Formula	Space group	Method	Result
Mo	Im-3m	LAK	conventional cell volume (2 atoms) 32.63 Å³
monoclinic NiZr2As	P2_1/m, no. 11	r2SCAN	conventional cell volume 141.1 Å³; number of atoms in the cell 8
orthorhombic ZrAgHoS4	Imma, no. 74	r2SCAN	conventional cell volume (28 atoms) 657.4 Å³
trigonal YLi3As2	P-3m1, no. 164	vdW-DF2	conventional cell volume (Z = 1) 111.5 Å³; volume per atom 18.59 Å³
cubic Na2O	Pn-3m, no. 224	PBEsol	conventional cell volume (Z = 2) 125.4 Å³
LiIrTe2	P-3m1	r2SCAN	conventional cell volume (Z = 1) 88.11 Å³
monoclinic YSeO3F	P2_1/m, no. 11	r2SCAN+D3(BJ)-ATM	conventional cell volume (Z = 2) 198.6 Å³; volume per atom 16.55 Å³
rhombohedral GaCoBaN2	R-3m, no. 166	r2SCAN	conventional cell volume (hexagonal axes, Z = 6) 545.4 Å³; volume per atom 18.18 Å³
trigonal AuAg2Li3At6	P31m, no. 157	r2SCAN	conventional cell volume (Z = 1) 447.8 Å³
monoclinic MoWSi4	P2, no. 3	PET-OMat-S+D3(BJ) (machine-learned potential)	conventional cell volume 236.2 Å³; number of formula units Z 3; volume per atom 13.12 Å³
ZrSnS4	I-4	r2SCAN	conventional cell volume (12 atoms) 357.7 Å³; volume per atom 29.80 Å³
orthorhombic MoZrS4	Pmmn, no. 59	optB88-vdW	conventional cell volume 240.8 Å³; number of atoms in the cell 12; volume per atom 20.07 Å³
Cs6PtI	Fm-3m	r2SCAN	conventional cell volume 3014 Å³; number of atoms in the cell 32; volume per atom 94.20 Å³
cubic AlRuBi2O6	Fm-3m, no. 225	PBEsol	conventional cell volume (Z = 4) 454.2 Å³; volume per atom 11.35 Å³
α-MoSi2	I4/mmm, no. 139	PBEsol, at 300 K with vibrations, on the crystal relaxed again in that	conventional cell volume (Z = 2) 80.28 Å³
cubic GaTi4S8	F-43m, no. 216	SevenNet-l3i5 (machine-learned potential)	conventional cell volume (Z = 4) 1006 Å³
monoclinic PbKPS4	P2_1/m, no. 11	r2SCAN+rVV10	conventional cell volume (Z = 2) 353.5 Å³
tetragonal Mo2Ca2NO5	P4/mmm, no. 123	MACE-MPA-0 (machine-learned potential)	conventional cell volume 129.2 Å³; number of formula units Z 1; volume per atom 12.92 Å³
tetragonal Zn2Mg6BN	P4/mmm, no. 123	MACE-MPA-0 (machine-learned potential)	conventional cell volume 167.4 Å³; number of atoms in the cell 10
monoclinic TiTe3	P2_1/m, no. 11	rev-vdW-DF2	conventional cell volume 215.4 Å³; number of atoms in the cell 8
Rb6Na2Au4Bi3Sb	Cm	PET-OMat-S+D3(BJ) (machine-learned potential)	conventional cell volume (32 atoms) 1108 Å³; volume per atom 34.63 Å³
hexagonal Al2Pt3Sr	P6/mmm, no. 191	LDA	conventional cell volume 105.8 Å³; number of atoms in the cell 6
trigonal PtTiS2Se2	P-3m1, no. 164	rev-vdW-DF2	conventional cell volume 121.9 Å³; number of formula units Z 1
monoclinic In3K2CsCl6	C2/m, no. 12	r2SCAN+rVV10	conventional cell volume 777.8 Å³; number of formula units Z 2
NiAs-type MgSe	P6_3/mmc, no. 194	r2SCAN	conventional cell volume (4 atoms) 82.32 Å³
ordered Hf0.5Zr0.5O2	P-4m2, no. 115	MACE-MPA-0 (machine-learned potential)	conventional cell volume (6 atoms) 69.21 Å³
monoclinic ordered MgSe0.4Te0.6	C2/m, no. 12	PBE	conventional cell volume (20 atoms) 487.0 Å³
tetragonal PdNbTi2	P4/mmm, no. 123	r2SCAN	conventional cell volume (4 atoms) 65.56 Å³
tetragonal LiK5O2Po	P4/mmm, no. 123	PBEsol	conventional cell volume (9 atoms) 259.3 Å³
monoclinic VAlGa2O6	C2/c, no. 15	r2SCAN+U	conventional cell volume (Z = 4) 411.2 Å³; volume per atom 10.28 Å³
tetragonal LiRbSe	P4/nmm, no. 129	PET-OMat-S (machine-learned potential)	conventional cell volume 163.4 Å³; number of atoms in the cell 6
Ag2Mg2CO	R3m	MACE-MPA-0 (machine-learned potential)	conventional cell volume (hexagonal axes, Z = 3) 257.1 Å³; volume per atom 14.28 Å³